BaAu2 in P6/mmm was studied in DFT-r2SCAN, where its magnetic moment equals 0.00 μB/formula unit.

nickel monoxide (NiO) in Fm-3m was studied in r²SCAN+D4 (remark: in its own antiferromagnetic order), where its magnetic moment equals 0.00 μB/formula unit.

Rb2NaCuCl6 in Fm-3m was studied in DFT-HSE06, where its magnetic moment equals 0.00 μB/formula unit.

Ba5Ta2V2O15 in P-3m1 was studied in DFT-r2SCAN, where its magnetic moment equals 0.00 μB/formula unit.

Within r²SCAN+U, KCuCl3 in Ibam is found to have a magnetic moment of 0.00 μB/formula unit.

Within r²SCAN0, Sr4Ca11MgO16 in I4/mmm is found to have a magnetic moment of 0.00 μB/formula unit.

Within RPBE, TiFeS2 in P-3m1 (remark: doubtful) is found to have a magnetic moment of 2.32 μB/formula unit.

WSe5 in P-1 was studied in r²SCAN+rVV10, where its magnetic moment equals 0.00 μB/formula unit.

Within r²SCAN+U, CuMg14MnO16 in P4/mmm is found to have a magnetic moment of 5.36 μB/formula unit.

Hf7Ti5Sb4As2 in P-4m2 was studied in DFT-r2SCAN, where its magnetic moment equals 0.00 μB/formula unit.

Within DFT-r2SCAN, CsV2F6 in Imma is found to have a magnetic moment of 5.00 μB/formula unit.

CsLa5Ge2Te4 in P-3m1 was studied in DFT-r2SCAN, where its magnetic moment equals 0.00 μB/formula unit.

Within BEEF-vdW, Co5CuGa4 in P4/mmm (remark: other calculations of this phase find no net moment) is found to have a magnetic moment of 0.99 μB/formula unit.

TaCoSi in Pnma was studied in DFT-r2SCAN, where its magnetic moment equals 0.00 μB/formula unit.

Sr3Hg4CdO8 in R-3m was studied in DFT-r2SCAN, where its magnetic moment equals 0.00 μB/formula unit.

TmAlO3 in P63/mmc was studied in DFT-PBEsol (remark: 4f moments left out), where its magnetic moment equals 0.00 μB/formula unit.

RbVF3 in P63/mmc was studied in DFT-r2SCAN, where its magnetic moment equals 0.00 μB/formula unit.

TiNbSn2 in Pm was studied in DFT-r2SCAN, where its magnetic moment equals 0.00 μB/formula unit.

Zr3Fe2CoSn3 in P-62m was studied in DFT-r2SCAN, where its magnetic moment equals 0.00 μB/formula unit.

Within DFT-r2SCAN, LiAlSi in F-43m is found to have a magnetic moment of 0.00 μB/formula unit.

Within DFT-r2SCAN, EuNiSi3 in I4mm is found to have a magnetic moment of 6.67 μB/formula unit.

AgCu(SO4)2 in C2/m was studied in DFT-r2SCAN, where its magnetic moment equals 0.00 μB/formula unit.

silver hexafluoroaluminate (Ag3AlF6) in C2/m was studied in DFT-r2SCAN, where its magnetic moment equals 0.00 μB/formula unit.

La4Bi3Te in Pm-3m was studied in DFT-r2SCAN, where its magnetic moment equals 0.00 μB/formula unit.